Calculations on Zn<sub>3</sub>MoN<sub>4</sub> in No. 31 with r2SCAN+D4 yield a cell volume V (Z = 2) of 191.5 Å³.
Calculations on Rb<sub>2</sub>NiAuO<sub>4</sub> in No. 8 with r2SCAN+U yield a unit cell volume (Z = 2) of 330.4 Å³ and a volume per atom of 20.65 Å³.
With TM, we obtain for CaSn<sub>2</sub>Te<sub>3</sub> in No. 164 a volume of the unit cell of 190.2 Å³ and a number of atoms in the cell of 6.
Calculations on Sr<sub>2</sub>Au<sub>3</sub>In<sub>2</sub> in No. 63 with r2SCAN yield a cell volume V (28 atoms) of 723.0 Å³ and a volume per atom of 25.82 Å³.
With r2SCAN+rVV10, we obtain for Tl<sub>2</sub>Sn<sub>3</sub>I<sub>8</sub> in No. 12 a conventional cell volume (Z = 2) of 1141 Å³.
Calculations on CaAl<sub>2</sub>Te<sub>4</sub> in No. 125 with HSE06 yield a conventional cell volume of 442.4 Å³, a number of atoms in the cell of 14 and a volume per atom of 31.60 Å³.
Calculations on PdAsSe in No. 198 with r2SCAN yield a volume of the unit cell of 231.7 Å³, a number of atoms in the cell of 12 and a volume per atom of 19.31 Å³.
With r2SCAN, we obtain for BaAg<sub>2</sub>O<sub>3</sub> in No. 59 a unit cell volume of 204.7 Å³, a number of atoms in the cell of 12 and a volume per atom of 17.06 Å³.
With r2SCAN+U, we obtain for NiMn(SeO<sub>3</sub>)<sub>2</sub> in No. 14 a unit cell volume of 234.4 Å³ and a number of atoms in the cell of 20.
Calculations on Al<sub>2</sub>CS in No. 160 with PBEsol yield a cell volume (hexagonal axes, 12 atoms) of 184.0 Å³.
Calculations on Fe<sub>2</sub>Co<sub>5</sub>Si in No. 166 with revTPSS yield a cell volume (hexagonal axes) of 256.3 Å³ and a number of atoms in the cell of 24.
Calculations on TlCl in No. 141 with r2SCAN+rVV10 yield a unit cell volume (16 atoms) of 477.0 Å³.